DFT results

According to r2SCAN+D3(BJ), TaPtS2Se2 in P2/m (at 2 GPa) has a maximum first-shell Se–neighbour separation r_max of 2.589 angstrom and a volume change of -4.708 %.